| Formula | Symmetry | Theory | Remark | Result | measured |
|---|---|---|---|---|---|
| bcc metallic lithium | - | rVV10 | from a calculation that gave no moduli | elastic constant C44 10.9 GPa; elastic constant C66 10.9 GPa | C44 8.8 GPa (300 K) |
| Na3TaS4 (sodium tetrathiotantalate) | #121 | SevenNet-0 (machine-learned potential) | - | elastic constant C44 6.63 GPa; Poisson's ratio (Hill average) 0.389; longitudinal speed of sound in a polycrystal 3.277 km/s; transverse speed of sound in a polycrystal 1.395 km/s; elastic Debye temperature 153.1 K | - |